Within r²SCAN+rVV10 with HSE06 band edges, P63/mmc CuScO2(11-22) on Pm-3m BaSnO3(100), fit 2 is found to have a valence offset (film less substrate) of 0.717 eV and a conduction offset (film less substrate) of 1.78 eV.
CB electrons in LaP7 (No. 14) was studied in r²SCAN + spin-orbit coupling (remark: The undoped crystal's own electrons and holes change the coefficient by 10 μV/K or more up to 10¹⁸ per cm³ at 900 K, and the second set's often at heavier doping and lower temperature too. Those values hang on the gap, and on giving electrons and holes the same relaxation time. r2SCAN usually makes a gap too narrow. HSE06 gives these bands a gap of 1.43 eV), where its highest power factor over relaxation time (300 K) equals 8.1 ×10¹⁰ W/(m K² s), its highest power factor over relaxation time (600 K) equals 20 ×10¹⁰ W/(m K² s) and its highest power factor over relaxation time (900 K) equals 29 ×10¹⁰ W/(m K² s).
Within r2SCAN, SrAu3 (No. 166) is found to have an energy of formation of -0.6 eV/atom.
Within r2SCAN, YNi2Al (No. 194) is found to have a field gradient Vzz (Al) of 3.94 ×10²¹ V/m², a field gradient's asymmetry (Al) of 0.00, a quadrupole coupling size (Al) of 14.0 MHz and a highest NQR line (Al) of 4.19 MHz.
RbKMgCl4 (I4mm) was studied in r²SCAN+rVV10, where its energy above hull equals 11 meV/atom, its cohesive energy equals 3.55 eV/atom and its density equals 2.52 g/cm³.
magnesium oxide (No. 186) (for T = 600 K) was studied in r2SCAN, where its lattice thermal conductivity equals 40 W/(m K), its isotopically pure lattice thermal conductivity equals 42 W/(m K), its lattice thermal conductivity in 100 nm grains equals 30 W/(m K), its lattice thermal diffusivity equals 12 mm²/s, its isochoric heat capacity equals 3.20 MJ/(m³ K) and its heat capacity weighted anharmonic linewidth percent of frequency equals 1.1.
Within r²SCAN+U, LaV(PO4)2 (C2/m) (remark: has imaginary modes; without LO-TO splitting) is found to have a top optical phonon of 1140 cm-1.
Within r2SCAN, the (111) surface of La2Nb2O7 (Fd-3m) is found to have a surface energy of 0.7 J/m2.
CB electrons in WMo2Te4Se2 (No. 156) was studied in r²SCAN + spin-orbit coupling (remark: The undoped crystal's own electrons and holes change the coefficient by 10 μV/K or more up to 10¹⁸ per cm³ at 600 K and up to 10¹⁹ at 900 K, and the second set's often at heavier doping and lower temperature too. Those values hang on the gap, and on giving electrons and holes the same relaxation time. r2SCAN usually makes a gap too narrow. HSE06 gives these bands a gap of 0.71 eV), where its Seebeck coefficient at 900 K (doping 1e+18 per cm³) equals -220 μV/K, its Seebeck coefficient at 900 K (doping 1e+19 per cm³) equals -279 μV/K and its Seebeck coefficient at 900 K (doping 1e+20 per cm³) equals -178 μV/K.
NbCo3P2 (No. 38) was studied in PBEsol, where its density equals 7.98 g/cm³ and its states at Fermi level equals 0.84 per eV per atom.
Within r2SCAN, PdCrO4 (No. 65) is found to have a net moment of 0.0 μB/atom.
BeO (F-43m) was studied in TDDFT on the F centre (PBE0, in an embedded cluster), where its mean energy of the F centre's absorption band by TDDFT equals 5.79 eV, its photon energy of the lowest part of the F centre's band by TDDFT equals 5.79 eV and its splitting of the F centre's band by TDDFT equals 0.00 eV.
Within r2SCAN, K2NaCoH6 (No. 225) is found to have a volume of 12 Å³/atom.
TiFe2Ga (No. 225) was studied in PBEsol, where its density of states within about 0.2 eV of the Fermi level equals 0.868 states/eV per atom, its mean Fermi velocity equals 1.978 10⁵ m/s, its spin polarisation near the Fermi level equals -78.96 % and its largest spin moment on one atom equals 0.576 μB.
Within r²SCAN + spin-orbit coupling, CB electrons in HfTi2Pd4As4 (No. 6) (remark: The undoped crystal's own electrons and holes change the coefficient by 10 μV/K or more up to 10²¹ per cm³ at 300 K, up to 10²¹ at 600 K and up to 10²¹ at 900 K, and the second set's often at heavier doping and lower temperature too. Those values, of which some even have their sign reversed, hang on the overlap, and on giving electrons and holes the same relaxation time. r2SCAN can close a real gap. HSE06 gives these bands no gap) is found to have a highest power factor over relaxation time (300 K) of 3.0 ×10¹⁰ W/(m K² s), a highest power factor over relaxation time (600 K) of 2.7 ×10¹⁰ W/(m K² s) and a highest power factor over relaxation time (900 K) of 0.36 ×10¹⁰ W/(m K² s).
AmV(PO4)2 (No. 12) was studied in r²SCAN+U, where its mean Bader basin volume (Am) equals 18.3 Å³, its mean Bader basin volume (V) equals 8.0 Å³, its mean Bader basin volume (P) equals 2.8 Å³ and its mean Bader basin volume (O) equals 14.4 Å³.